DFT results

NaLiMnSe2 (space group P3m1, No. 156) by r2SCAN -> avg. spin mag. moment per Mn (own + induced) 4.9 Bohr magnetons